[DFT-r2SCAN] Rh4PdPt4 (I4/mmm): zz component of the Rh electric-field-gradient tensor in its principal axis system = 0.38 ×10²¹ V/m², palladium electric field gradient (EFG) asymmetry parameter = 0.00
[DFT-r2SCAN] Ga3 In2 Mg8 (Cmmm, #65): zz component of the In electric-field-gradient tensor in its principal axis system = 2.37 ×10²¹ V/m², indium electric field gradient (EFG) asymmetry parameter = 0.06, magnitude of the In quadrupole coupling constant = 44.2 MHz, In NQR frequency ν_NQR (highest line) = 7.36 MHz
[r2SCAN+U] F9 K3 Mg2 V1 (P-3m1, #164): zz component of the Mg electric-field-gradient tensor in its principal axis system = 0.039 ×10²¹ V/m², magnesium electric field gradient (EFG) asymmetry parameter = 0.00, magnitude of the Mg quadrupole coupling constant = 0.186 MHz, Mg NQR frequency ν_NQR (highest line) = 0.056 MHz, zz component of the V electric-field-gradient tensor in its principal axis system = -0.118 ×10²¹ V/m², vanadium electric field gradient (EFG) asymmetry parameter = 0.00
[DFT-r2SCAN] Y2ZrAlN (P4/mmm): zz component of the Y electric-field-gradient tensor in its principal axis system = -13.2 ×10²¹ V/m², yttrium electric field gradient (EFG) asymmetry parameter = 0.34, zz component of the Zr electric-field-gradient tensor in its principal axis system = -22.6 ×10²¹ V/m², zirconium electric field gradient (EFG) asymmetry parameter = 0.00, magnitude of the Zr quadrupole coupling constant = 96.3 MHz, Zr NQR frequency ν_NQR (highest line) = 28.9 MHz